r²SCAN gives Li3YBi2 [P-3m1] an interband ε2 (0.5 eV) of 0.12, an interband ε2 (0.75 eV) of 0.03, an interband ε2 (1 eV) of 0.44, an interband ε2 (1.25 eV) of 4.3, an interband ε2 (1.5 eV) of 11 and an interband ε2 (2 eV) of 16.
r2SCAN+SOC gives electrons in BaSrOTe [P4/nmm] a Seebeck coefficient at 300 K (doping 1e+18 per cm³) of -389 μV/K, a Seebeck coefficient at 300 K (doping 1e+19 per cm³) of -200 μV/K and a Seebeck coefficient at 300 K (doping 1e+20 per cm³) of -64 μV/K.
r2SCAN+rVV10 predicts that monoclinic PNH$_2$F$_2$ [P2$_1$/c, monoclinic] has an energy above hull of 130 meV/atom, a cohesive energy of 3.79 eV/atom and a density of 2.09 g/cm³.
r²SCAN predicts that tetragonal RhNbO$_4$ [I4$_1$md, tetragonal] (remark: signs depend on the cell's orientation) has an ions' part of the Pockels coefficient (r51) of -11.1 pm/V, an ions' part of the Pockels coefficient (r33) of -3.94 pm/V and an ions' part of the Pockels coefficient (r13) of 0.26 pm/V.
r²SCAN gives tetragonal RhTaO$_4$ [I4$_1$md, tetragonal] a formation energy of -2.18 eV per atom.
r2SCAN+rVV10 gives P3121 AlPO4(0001) on P42/mbc SeO2(100) a work of separation of 0.55 J/m², a shortest distance across of 1.80 Å and an interface dipole of 1.46 eV.
r²SCAN predicts that CaTa2O6 [C2/m] has a cohesive energy with spin-orbit coupling of 7.04 eV/atom.
HSE06 gives V2Si4O11 [P-1] a computed band gap of 3.32 eV.
HSE06 predicts that YTaN2 [R-3m] has a bulk modulus of 260 GPa.
r2SCAN+SOC gives hexagonal Mo$_2$SeS$_3$ [P$\bar{6}$m2, hexagonal] (remark: The undoped crystal's own electrons and holes change the coefficient by 10 μV/K or more up to 10¹⁹ per cm³ at 900 K, and the second set's often at heavier doping and lower temperature too. Those values hang on the gap, and on giving electrons and holes the same relaxation time. r2SCAN usually makes a gap too narrow) a undoped Seebeck coefficient (600 K) of -167 μV/K and a undoped Seebeck coefficient (900 K) of -122 μV/K.
r2SCAN+SOC gives tetragonal Be$_2$SnGeAs$_4$ [I$\bar{4}$, tetragonal] (remark: The undoped crystal's own electrons and holes change the coefficient by 10 μV/K or more up to 10¹⁸ per cm³ at 900 K, and the second set's often at heavier doping and lower temperature too. Those values hang on the gap, and on giving electrons and holes the same relaxation time. r2SCAN usually makes a gap too narrow. HSE06 gives these bands a gap of 1.19 eV) a undoped Seebeck coefficient (600 K) of 1 μV/K and a undoped Seebeck coefficient (900 K) of 10 μV/K.
r²SCAN gives trigonal MgCd$_2$S$_3$ [P3m1, trigonal] (-3% biaxial strain in the (0001) plane) a lowest optical phonon at the zone centre (negative if imaginary) of 25.82 cm⁻¹, a mean electronic relative permittivity of 4.829 and a long-wavelength refractive index (mean over directions) of 2.197.
r2SCAN+SOC predicts that SrAgScTe3 [P21/m] (remark: The undoped crystal's own electrons and holes change the coefficient by 10 μV/K or more up to 10¹⁸ per cm³ at 600 K and up to 10¹⁹ at 900 K, and the second set's often at heavier doping and lower temperature too. Those values hang on the gap, and on giving electrons and holes the same relaxation time. r2SCAN usually makes a gap too narrow. HSE06 gives these bands a gap of 0.81 eV) has a undoped carriers of each sign (300 K) of 2e+15 per cm³, a undoped carriers of each sign (600 K) of 5e+17 per cm³ and a undoped carriers of each sign (900 K) of 4.4e+18 per cm³.
HSE06 gives NaLi2TiBr6 [P1] a computed band gap of 2.57 eV.
r²SCAN predicts that hexagonal MgIrZn$_4$ [P6/mmm, hexagonal] has a mean Bader charge (Mg) of 1.62 e, a mean Bader charge (Ir) of -1.39 e and a mean Bader charge (Zn) of -0.06 e.
LDA gives orthorhombic MoNiGa [Imma, orthorhombic] a density of states within about 0.2 eV of the Fermi level of 0.573 states/eV per atom.
r²SCAN gives the (01$\bar{1}$2) face of rhombohedral InGaO$_2$ [R$\bar{3}$m, rhombohedral] (O-terminated, with InGa beneath) a surface energy of 1.05 J/m².
r2SCAN+rVV10 with HSE06 band edges gives P63/mmc TaS2(0001) on Pnma LaYO3(100) (remark: this method failed a lab check: a barrier's change between two metals on one substrate) an electron barrier of 3.92 eV and a hole barrier of 2.43 eV.
HSE06 predicts that n-type conduction in monoclinic PrP$_5$ [P2$_1$/m, monoclinic] has a Seebeck coefficient at 600 K (doping 1e+18 per cm³) of -450 μV/K, a Seebeck coefficient at 600 K (doping 1e+19 per cm³) of -299 μV/K and a Seebeck coefficient at 600 K (doping 1e+20 per cm³) of -126 μV/K.
r2SCAN+D3(BJ) gives Re4S5Se3 [P3m1] (on the lattice of W4S5Se3) (remark: doubtful: the cell isn't fully relaxed) a lowest optical phonon at the zone centre (negative if imaginary) of 14.42 cm⁻¹.
r2SCAN+SOC gives Sn7Ge3PbSi [P3m1] (at 4.5 GPa) a computed band gap of 0.00 eV.
r2SCAN+rVV10 predicts that tetragonal AgHg$_2$GaSe$_4$ [I$\bar{4}$2m, tetragonal] has an interband ε2 (3 eV) of 5.0 and an interband ε2 (5 eV) of 6.8.
MACE-MPA-0 (machine-learned potential) gives Ti2PtNiSi2 [Pmn21] a formation energy of -0.92 eV per atom.
r2SCAN+rVV10 gives HoH2I [R-3m] a volume of 17.4 Å³ per atom.
r²SCAN predicts that Zr5CrSb2 [I4/mcm] has a mean Bader basin volume (Zr) of 18.0 Å³, a mean Bader basin volume (Cr) of 21.4 Å³ and a mean Bader basin volume (Sb) of 30.9 Å³.
r²SCAN gives rhombohedral Ca$_2$Rh$_3$As [R$\bar{3}$m, rhombohedral] an interband ε2 (3 eV) of 8.5 and an interband ε2 (5 eV) of 8.1.
r2SCAN+rVV10 gives monoclinic MoTe$_3$O$_9$ [P2$_1$, monoclinic] a formation energy of -1.40 eV per atom.
r²SCAN gives cubic MnPtCuGa [F$\bar{4}$3m, cubic] a formation energy of -0.41 eV per atom.
r²SCAN predicts that cubic TaNbMo$_2$ [Fm$\bar{3}$m, cubic] has a formation energy of -0.16 eV per atom.
PET-OMAD-S (machine-learned potential) gives MgZnTe2 [I-42d] a lowest optical phonon at the zone centre (negative if imaginary) of 50.48 cm⁻¹.
r2SCAN+rVV10 predicts that Cs2Hg3S4 [Ibam] has an electron density of states mass of 0.32 m_e, an effective density of conduction states at 300 K of 4.6e+18 per cm³, a distance to the next conduction band of 0.70 eV, a hole mass of 4.3 m_e, a hole density of states mass of 8.2 m_e and an effective density of valence states at 300 K of 5.9e+20 per cm³.
r2SCAN+rVV10 predicts that C12H14CuF3O2 [P-1] has an electron mass (along a) of 2.5 m_e and an electron mass (at 17° from c) of 12 m_e.